Calculated properties

## Np3ZrP4 (space group Cmmm)
r²SCAN results
ΔE_hull: 0.0 meV atom⁻¹
E_coh: 5.59 eV/atom
D(EF): 0.51 per eV per atom
unenhanced Sommerfeld coefficient γ: 9.68 mJ/(mol K²)
D_calc: 8.63 g/cm³
E_form (SOC): -1.523 eV/atom